Simulation summary

[r2SCAN+rVV10] zinc manganese oxide (I41/amd) (remark: with HSE06's ε∞): maximum phonon frequency at Γ with the non-analytical term correction = 741 1/cm
[r2SCAN0] CdCl2 (R-3m): maximum phonon frequency at Γ with the non-analytical term correction = 239 1/cm